r2SCAN+U gives IrNiBa2O6 (P-6m2, #187) a total magnetization per formula unit of 0.00 Bohr magnetons.
DFT (r2SCAN) predicts that AlCuGeSiP4 (I-4, #82) has a total magnetization per formula unit of 0.00 Bohr magnetons.
r2SCAN+rVV10 gives KNa3(SO4)2 (P-3m1) a total magnetization per formula unit of 0.00 Bohr magnetons.
r2SCAN+U gives PuScO3 (Pnma, #62) a total magnetization per formula unit of 0.00 Bohr magnetons.
DFT (r2SCAN) predicts that In3HfMg2 (Cmmm, #65) has a total magnetization per formula unit of 0.00 Bohr magnetons.
DFT (r2SCAN) gives CaSr2Ba (Fm-3m, #225) a total magnetization per formula unit of 0.00 Bohr magnetons.
DFT (LDA) gives D019 AlNi3 a total magnetization per formula unit of 0.28 Bohr magnetons.
DFT (r2SCAN) gives VPd8In2 (C2/m) a total magnetization per formula unit of 0.00 Bohr magnetons.
DFT (r2SCAN) gives Sc2HgF8 (C2/m, #12) a total magnetization per formula unit of 0.00 Bohr magnetons.
r2SCAN+rVV10 predicts that FeKCs3Se3 (P31c, #159) has a total magnetization per formula unit of 0.00 Bohr magnetons.
DFT (r2SCAN) predicts that ZnSiAs2 (R3m) has a total magnetization per formula unit of 0.00 Bohr magnetons.
DFT (r2SCAN) gives SnIrKH6 (R3m, #160) a total magnetization per formula unit of 0.00 Bohr magnetons.